{"formula": "Bi₂CuO₆Sb", "sg": "P2₁/c, #14", "xc": "r2SCAN meta-GGA", "strongest infrared line wavenumber [cm^-1]": 440, "band strength A of the most intense IR absorption [km/mol]": 829, "ΣI_IR [km/mol]": 9180, "highest longitudinal-optic (LO) polar mode frequency [cm^-1]": 645}
{"formula": "LiGaSi", "sg": "F-43m", "xc": "r2SCAN meta-GGA", "strongest infrared line wavenumber [cm^-1]": 326, "band strength A of the most intense IR absorption [km/mol]": 473, "ΣI_IR [km/mol]": 759, "highest longitudinal-optic (LO) polar mode frequency [cm^-1]": 349}
{"formula": "BiInTa2O8", "sg": "P-1", "xc": "r2SCAN meta-GGA", "strongest infrared line wavenumber [cm^-1]": 465, "band strength A of the most intense IR absorption [km/mol]": 1317, "ΣI_IR [km/mol]": 17182, "highest longitudinal-optic (LO) polar mode frequency [cm^-1]": 854}
{"formula": "alpha′-AlH₃", "xc": "r2SCAN meta-GGA", "strongest infrared line wavenumber [cm^-1]": 1768, "band strength A of the most intense IR absorption [km/mol]": 1606, "ΣI_IR [km/mol]": 8831, "highest longitudinal-optic (LO) polar mode frequency [cm^-1]": 1994}
{"formula": "CoCrO₄", "sg": "Cmcm, #63", "xc": "r2SCAN+U and HSE06", "strongest infrared line wavenumber [cm^-1]": 789, "band strength A of the most intense IR absorption [km/mol]": 1586, "ΣI_IR [km/mol]": 4074, "highest longitudinal-optic (LO) polar mode frequency [cm^-1]": 1017}
{"formula": "Ag₅F₁₂Ni₂", "sg": "C2/m, #12", "xc": "r2SCAN+U and HSE06", "strongest infrared line wavenumber [cm^-1]": 373, "band strength A of the most intense IR absorption [km/mol]": 1587, "ΣI_IR [km/mol]": 3920, "highest longitudinal-optic (LO) polar mode frequency [cm^-1]": 478}
{"formula": "O₇RuY₃", "sg": "Amm2, #38", "xc": "r2SCAN and HSE06", "strongest infrared line wavenumber [cm^-1]": 285, "band strength A of the most intense IR absorption [km/mol]": 2169, "ΣI_IR [km/mol]": 14127, "highest longitudinal-optic (LO) polar mode frequency [cm^-1]": 816}
{"formula": "CGd₂N₆Si₄", "sg": "P2₁/c, #14", "xc": "r2SCAN and HSE06", "strongest infrared line wavenumber [cm^-1]": 762, "band strength A of the most intense IR absorption [km/mol]": 2507, "ΣI_IR [km/mol]": 17527, "highest longitudinal-optic (LO) polar mode frequency [cm^-1]": 1035}
{"formula": "Ag₂F₈Zn₃", "sg": "C2/m, #12", "xc": "r2SCAN meta-GGA", "strongest infrared line wavenumber [cm^-1]": 318, "band strength A of the most intense IR absorption [km/mol]": 554, "ΣI_IR [km/mol]": 2553, "highest longitudinal-optic (LO) polar mode frequency [cm^-1]": 455}
{"formula": "Cs2PdAs2", "sg": "Cmcm", "xc": "r2SCAN+rVV10 and r2SCAN", "strongest infrared line wavenumber [cm^-1]": 282, "band strength A of the most intense IR absorption [km/mol]": 67.0, "ΣI_IR [km/mol]": 282, "highest longitudinal-optic (LO) polar mode frequency [cm^-1]": 288}
{"formula": "O₂Si", "sg": "R3̄, #148", "xc": "r2SCAN meta-GGA", "strongest infrared line wavenumber [cm^-1]": 1084, "band strength A of the most intense IR absorption [km/mol]": 1240, "ΣI_IR [km/mol]": 2389, "highest longitudinal-optic (LO) polar mode frequency [cm^-1]": 1236}
{"formula": "O₅Sc₂Se", "sg": "P2₁/c, #14", "xc": "r2SCAN meta-GGA", "strongest infrared line wavenumber [cm^-1]": 474, "band strength A of the most intense IR absorption [km/mol]": 1269, "ΣI_IR [km/mol]": 7521, "highest longitudinal-optic (LO) polar mode frequency [cm^-1]": 910}
{"formula": "O₆RuSrTa", "sg": "P312, #149", "xc": "r2SCAN and HSE06", "strongest infrared line wavenumber [cm^-1]": 418, "band strength A of the most intense IR absorption [km/mol]": 6498, "ΣI_IR [km/mol]": 10755, "highest longitudinal-optic (LO) polar mode frequency [cm^-1]": 723}
{"formula": "Ca8N4Se", "sg": "F-43m", "xc": "r2SCAN meta-GGA", "strongest infrared line wavenumber [cm^-1]": 318, "band strength A of the most intense IR absorption [km/mol]": 9012, "ΣI_IR [km/mol]": 11682, "highest longitudinal-optic (LO) polar mode frequency [cm^-1]": 458}
{"formula": "Ba3AlHO4", "sg": "Pnma", "xc": "r2SCAN meta-GGA", "strongest infrared line wavenumber [cm^-1]": 591, "band strength A of the most intense IR absorption [km/mol]": 1152, "ΣI_IR [km/mol]": 8071, "highest longitudinal-optic (LO) polar mode frequency [cm^-1]": 837}
{"formula": "AsCaSeY", "sg": "R3m, #160", "xc": "r2SCAN+rVV10 and r2SCAN", "strongest infrared line wavenumber [cm^-1]": 187, "band strength A of the most intense IR absorption [km/mol]": 941, "ΣI_IR [km/mol]": 1631, "highest longitudinal-optic (LO) polar mode frequency [cm^-1]": 265}
{"formula": "O₁₂Te₃W", "sg": "P2, #3", "xc": "r2SCAN meta-GGA", "strongest infrared line wavenumber [cm^-1]": 413, "band strength A of the most intense IR absorption [km/mol]": 2337, "ΣI_IR [km/mol]": 14846, "highest longitudinal-optic (LO) polar mode frequency [cm^-1]": 935}
{"formula": "Ba₄GaO₈Ta", "sg": "Cmmm, #65", "xc": "r2SCAN meta-GGA", "strongest infrared line wavenumber [cm^-1]": 359, "band strength A of the most intense IR absorption [km/mol]": 2915, "ΣI_IR [km/mol]": 12828, "highest longitudinal-optic (LO) polar mode frequency [cm^-1]": 621}
{"formula": "S₃Sn₄Te", "sg": "Pm, #6", "xc": "r2SCAN+rVV10 and r2SCAN", "strongest infrared line wavenumber [cm^-1]": 175, "band strength A of the most intense IR absorption [km/mol]": 1250, "ΣI_IR [km/mol]": 5293, "highest longitudinal-optic (LO) polar mode frequency [cm^-1]": 296}
{"formula": "YFeGe2O7", "sg": "C2/m", "xc": "r2SCAN+U and HSE06", "strongest infrared line wavenumber [cm^-1]": 719, "band strength A of the most intense IR absorption [km/mol]": 1186, "ΣI_IR [km/mol]": 8722, "highest longitudinal-optic (LO) polar mode frequency [cm^-1]": 898}
{"formula": "Cu₂MgO₄", "sg": "I4₁/a, #88", "xc": "r2SCAN meta-GGA", "strongest infrared line wavenumber [cm^-1]": 674, "band strength A of the most intense IR absorption [km/mol]": 673, "ΣI_IR [km/mol]": 2651, "highest longitudinal-optic (LO) polar mode frequency [cm^-1]": 708}
{"formula": "CrMgO₄", "sg": "C2/m, #12", "xc": "r2SCAN meta-GGA", "strongest infrared line wavenumber [cm^-1]": 763, "band strength A of the most intense IR absorption [km/mol]": 558, "ΣI_IR [km/mol]": 3712, "highest longitudinal-optic (LO) polar mode frequency [cm^-1]": 1087}
{"formula": "Ca₃Ga₂N₄", "sg": "C2/m, #12", "xc": "r2SCAN meta-GGA", "strongest infrared line wavenumber [cm^-1]": 300, "band strength A of the most intense IR absorption [km/mol]": 2524, "ΣI_IR [km/mol]": 9027, "highest longitudinal-optic (LO) polar mode frequency [cm^-1]": 706}
{"formula": "Mg₂O₄Pd", "sg": "Cmmm, #65", "xc": "r2SCAN meta-GGA", "strongest infrared line wavenumber [cm^-1]": 539, "band strength A of the most intense IR absorption [km/mol]": 1283, "ΣI_IR [km/mol]": 3645, "highest longitudinal-optic (LO) polar mode frequency [cm^-1]": 681}